We ran r2SCAN+rVV10 on zinc tin antimonide (110)/CdZnTe2 (100) [zincblende (110)] (remark: not checked against measurements) and found that its ΔEv (ZnSnSb2 relative to CdZnTe2) is 0.70 eV and its ΔEc (ZnSnSb2 relative to CdZnTe2) is -0.36 eV.

We ran r2SCAN+rVV10 with HSE06 band edges on P4/nmm LaOCl(001) on Fm-3m SrS(100) and found that its ΔEv (LaOCl relative to SrS) is -1.78 eV and its ΔEc (LaOCl relative to SrS) is 0.403 eV.

When R3m GeTe(11-20) on Fm-3m MgO(100) is calculated with r2SCAN+rVV10 with HSE06 band edges, the ΔEv (GeTe relative to MgO) is 1.71 eV and the ΔEc (GeTe relative to MgO) is -4.28 eV.

When RbHoO2 (0001)/potassium oxide (111) is calculated with r2SCAN+rVV10 with HSE06 band edges (remark: 4f levels left out), the ΔEv (RbHoO2 relative to K2O) is -0.778 eV and the ΔEc (RbHoO2 relative to K2O) is 1.07 eV.

We ran r2SCAN+rVV10 with HSE06 band edges on potassium tetrachloroplatinate (100)/copper indium diselenide (101) and found that its ΔEv (K2PtCl4 relative to CuInSe2) is 0.163 eV and its ΔEc (K2PtCl4 relative to CuInSe2) is 2.49 eV.

We ran HSE on cadmium telluride (110)/gallium arsenide (110) (remark: this method missed its lab check) and found that its ΔEv (CdTe relative to GaAs) is -0.41 eV and its ΔEc (CdTe relative to GaAs) is -0.45 eV. As measured, the interface of GaAs with CdTe has a valence band offset of 0.21 eV (GaAs's edge is the higher, (110) face, crystalline CdTe on cleaved GaAs(110), photoemission) and a conduction band offset of 0.13 eV (GaAs's edge is the higher, (110) face, crystalline CdTe on cleaved GaAs(110), photoemission).

We ran r2SCAN+rVV10 with HSE06 band edges on barium antimonate (10-12)/Ba4Sb2O (001) and found that its ΔEv (BaSb2O6 relative to Ba4Sb2O) is -3.83 eV and its ΔEc (BaSb2O6 relative to Ba4Sb2O) is 0.08 eV.

When ruthenium ditelluride (100)/Cu2HgSiTe4 (001) is calculated with r2SCAN+rVV10 with HSE06 band edges, the ΔEv (RuTe2 relative to Cu2HgSiTe4) is -0.42 eV and the ΔEc (RuTe2 relative to Cu2HgSiTe4) is -0.41 eV.

We ran r2SCAN+rVV10 with HSE06 band edges on Pnma MoO3(100) on P21/m HfSe3(001) and found that its ΔEv (MoO3 relative to HfSe3) is -2.50 eV and its ΔEc (MoO3 relative to HfSe3) is -0.12 eV.

When lead chlorofluoride (001)/tin monoxide (001) is calculated with r2SCAN+rVV10 with HSE06 band edges, the ΔEv (PbClF relative to SnO) is -3.60 eV and the ΔEc (PbClF relative to SnO) is 0.441 eV.

We ran r2SCAN+rVV10 with HSE06 band edges on Fm-3m NaI(100) on Pbcm PbO(100) and found that its ΔEv (NaI relative to PbO) is -0.57 eV and its ΔEc (NaI relative to PbO) is 1.00 eV.

When hexagonal cadmium sulfide (10-10)/thorium oxyselenide (001) is calculated with r2SCAN+rVV10 with HSE06 band edges, the ΔEv (CdS relative to ThOSe) is -0.450 eV and the ΔEc (CdS relative to ThOSe) is 0.430 eV.

We ran r2SCAN+rVV10 with HSE06 band edges on indium disilicate (110)/molybdenum trioxide (100) and found that its ΔEv (In2Si2O7 relative to MoO3) is 1.04 eV and its ΔEc (In2Si2O7 relative to MoO3) is 2.62 eV.

When cobalt aluminate (100)/cubic boron nitride (100) is calculated with r2SCAN+rVV10 with HSE06 band edges, the ΔEv (CoAl2O4 relative to BN) is -0.484 eV and the ΔEc (CoAl2O4 relative to BN) is -1.19 eV.

When Cc Cu2SiSe3(010) on R-3m SrCN2(01-12) is calculated with r2SCAN+rVV10 with HSE06 band edges, the ΔEv (Cu2SiSe3 relative to SrCN2) is 2.63 eV and the ΔEc (Cu2SiSe3 relative to SrCN2) is -0.37 eV.

When silver indium selenide (110)/silver aluminum telluride (110) is calculated with HSE (remark: not checked against measurements), the ΔEv (AgInSe2 relative to AgAlTe2) is -0.38 eV and the ΔEc (AgInSe2 relative to AgAlTe2) is -1.46 eV.

When AlGaAs2 (100) [zincblende (110)]/magnesium heptaboride (010) is calculated with r2SCAN+rVV10 with HSE06 band edges, the ΔEv (AlGaAs2 relative to MgB7) is -0.38 eV and the ΔEc (AlGaAs2 relative to MgB7) is -0.78 eV.

We ran r2SCAN+rVV10 with HSE06 band edges on R-3m CdCN2(01-12) on Pnnm RuP2(010) and found that its ΔEv (CdCN2 relative to RuP2) is -0.395 eV and its ΔEc (CdCN2 relative to RuP2) is 2.16 eV.

We ran r2SCAN+rVV10 with HSE06 band edges on cubic cadmium sulfide (110)/silver phosphate (110) and found that its ΔEv (CdS relative to Ag3PO4) is -0.41 eV and its ΔEc (CdS relative to Ag3PO4) is -0.07 eV.

We ran r2SCAN+rVV10 with HSE06 band edges on rubidium hexachlorostannate (100)/rubidium chloride (100) and found that its ΔEv (Rb2SnCl6 relative to RbCl) is -0.02 eV and its ΔEc (Rb2SnCl6 relative to RbCl) is -2.54 eV.

When potassium azide (001)/cubic cadmium selenide (100) is calculated with r2SCAN+rVV10 with HSE06 band edges, the ΔEv (KN3 relative to CdSe) is -0.348 eV and the ΔEc (KN3 relative to CdSe) is 3.78 eV.

We ran r2SCAN+rVV10 with HSE06 band edges on distrontium silicide (100)/rhombohedral lanthanum aluminate (0001) and found that its ΔEv (Sr2Si relative to LaAlO3) is 4.87 eV and its ΔEc (Sr2Si relative to LaAlO3) is 0.42 eV.

When R-3c Ga2O3(0001) on Pnma LaBO3(100) is calculated with r2SCAN+rVV10 with HSE06 band edges, the ΔEv (Ga2O3 relative to LaBO3) is -0.20 eV and the ΔEc (Ga2O3 relative to LaBO3) is -2.30 eV.

We ran r2SCAN+rVV10 with HSE06 band edges on Fm-3m K2S(111) on P63/mmc BN(0001) and found that its ΔEv (K2S relative to BN) is 2.69 eV and its ΔEc (K2S relative to BN) is 0.529 eV.